Simulation summary

AlCl₆Cr (space group R-3) by DFT (r2SCAN) -> unit cell volume (hexagonal axes, Z = 3) 492.1 Å³
Al₂Te₃ (space group Cmc2₁) by DFT (r2SCAN) -> unit-cell volume 647.4 Å³, number of atoms in the cell 20
Ga₂Se₄Zn (space group P-42m) by SCAN+rVV10 -> volume of the unit cell 164.8 Å³, number of atoms in the cell 7
As₅Cd₂Th₇ (space group Cmmm) by DFT (r2SCAN) -> unit cell volume 782.3 Å³, number of formula units Z 2
cubic double perovskite O₆Sr₂WZn by DFT (r2SCAN) -> cell volume 505.0 Å³, number of formula units Z 4
Co₄Hf₃Ir₄Rh (space group P2/m) by PET-OMat-S (machine-learned potential) -> cell volume V 172.5 Å³, number of formula units Z 1
Ga₂LiY₃ (space group P-3m1) by DFT (r2SCAN) -> unit cell volume (Z = 2) 279.0 Å³
BiTe₃Y (space group R3m) by PBE+D3(BJ) -> volume of the conventional unit cell (hexagonal axes, Z = 3) 497.4 Å³
F₂FrK (space group R-3m) by DFT-PBEsol -> volume of the conventional unit cell (hexagonal axes) 279.3 Å³, number of atoms in the cell 12
AuMg₂N (space group R-3m) by DFT (r2SCAN) -> unit cell volume (hexagonal axes) 173.3 Å³, number of atoms in the cell 12
Ba2MnVSb4 (space group I-4m2) by MACE-MPA-0 (machine-learned potential) (remark: not the ground state) -> unit cell volume (16 atoms) 490.2 Å³
Sc4AsTe3Se (space group Cm) by hybrid DFT (HSE06) -> conventional cell volume (18 atoms) 458.9 Å³
MoSi₄Ti₂W (space group Pmm2) by DFT-PBE -> unit cell volume (8 atoms) 118.7 Å³, volume per atom 14.83 Å³
BaSrPdGa (space group R3m) by vdW-DF2 -> unit cell volume (hexagonal axes) 463.3 Å³, number of formula units Z 3
Hf₂N₅NbW₂ (space group Cm) by DFT-PBEsol -> unit-cell volume (20 atoms) 213.4 Å³, volume per atom 10.67 Å³
Cu₄Ga₂Zr₃ (space group P-62m) by optB88-vdW -> cell volume V (Z = 1) 145.9 Å³
Sn₅SrTi₃ (space group P6/mmm) by DFT (r2SCAN) -> cell volume 216.8 Å³, number of atoms in the cell 9
Cu₅Ni₄ (space group I4/mmm) by MACE-MPA-0 (machine-learned potential) -> volume of the conventional unit cell 206.9 Å³, number of formula units Z 2
Pt₂Sb₂Sr (space group P4/nmm) by DFT-PBEsol -> unit cell volume (10 atoms) 229.3 Å³
I₇InPbSn (space group Cm) by PET-OMAD-S (machine-learned potential) -> unit-cell volume 746.8 Å³, number of formula units Z 2
AlO₄V (space group I4₁md) by r2SCAN+rVV10 -> volume of the conventional unit cell (Z = 4) 221.0 Å³, volume per atom 9.210 Å³
Cr₂F₆Li (space group C2/c) by DFT (r2SCAN) -> unit cell volume (36 atoms) 396.7 Å³
AuCsS (space group Cmcm) by r2SCAN+rVV10 -> unit cell volume 387.0 Å³, number of formula units Z 4, volume per atom 32.25 Å³
RbGdS2 (space group P63/mmc) by DFT (r2SCAN) -> unit cell volume (Z = 2) 223.9 Å³, volume per atom 27.99 Å³
LaScPt2Ge2 (space group P-3m1) by DFT (r2SCAN) -> unit cell volume 119.4 Å³, number of atoms in the cell 6
In4Cd3 (space group R-3m) by DFT-PBEsol (remark: doubtful: it relaxed to a cell whose proportions differ from the given one's by over 8%) -> volume of the conventional unit cell (hexagonal axes, 21 atoms) 503.2 Å³, volume per atom 23.96 Å³
L10 AuPd by DFT (r2SCAN) -> unit cell volume 32.32 Å³, number of formula units Z 1
Be₂CdHgTe₄ (space group I-4) by DFT (r2SCAN) -> unit cell volume 450.7 Å³, number of atoms in the cell 16
AsMn (space group Pnma) by DFT (LDA) -> volume of the conventional unit cell (8 atoms) 105.7 Å³, volume per atom 13.22 Å³
Co₂MoRh (space group P3m1) by DFT (r2SCAN) -> unit cell volume 51.83 Å³, number of atoms in the cell 4, volume per atom 12.96 Å³
CdPd₅Sb (space group P4/mmm) by DFT (r2SCAN) -> cell volume (Z = 1) 121.2 Å³
3R-S₂Ta (space group R3m) by DFT (LDA) -> unit cell volume (hexagonal axes) 163.5 Å³, number of atoms in the cell 9